Simulation summary

* FrLuS2 [P6_3/mmc]: PET-MAD-S 1.6+D3(BJ) (machine-learned potential) minimum optical phonon frequency ω_min at the Γ point (imaginary modes negative) 28.77 cm^-1
* TiTaNbIr [F-43m]: optB88-vdW minimum optical phonon frequency ω_min at the Γ point (imaginary modes negative) 148.1 cm^-1
* Na4H3F [I4/mmm]: SevenNet-0 (machine-learned potential) minimum optical phonon frequency ω_min at the Γ point (imaginary modes negative) 120.9 cm^-1
* Pt7Ni [Fm-3m], +2% biaxial (001) strain at constant perpendicular cell length: MACE-MPA-0 (machine-learned potential) minimum optical phonon frequency ω_min at the Γ point (imaginary modes negative) 61.74 cm^-1
* MgTaRu2 [P4/mmm]: HSE06 minimum optical phonon frequency ω_min at the Γ point (imaginary modes negative) 112.0 cm^-1
* Mg2Cu6B [Fm-3m]: BEEF-vdW minimum optical phonon frequency ω_min at the Γ point (imaginary modes negative) 81.79 cm^-1
* Co3CuAl6 [P3m1]: MACE-MPA-0 (machine-learned potential) minimum optical phonon frequency ω_min at the Γ point (imaginary modes negative) 102.6 cm^-1
* NiPtBi2 [P-3m1]: SevenNet-0 (machine-learned potential) minimum optical phonon frequency ω_min at the Γ point (imaginary modes negative) 70.05 cm^-1
* Cu2TeI6 [R-3]: PET-OMat-S+D3(BJ) (machine-learned potential) minimum optical phonon frequency ω_min at the Γ point (imaginary modes negative) 29.50 cm^-1
* InGa4N5 [Imm2]: PBEsol minimum optical phonon frequency ω_min at the Γ point (imaginary modes negative) 98.32 cm^-1
* Ag2CdGeSe3Te [Cm]: PET-OMAD-S (machine-learned potential) minimum optical phonon frequency ω_min at the Γ point (imaginary modes negative) 27.48 cm^-1
* Rb2CuAuC4 [Pmmm], at 0.5 gigapascals: PBEsol minimum optical phonon frequency ω_min at the Γ point (imaginary modes negative) 25.43 cm^-1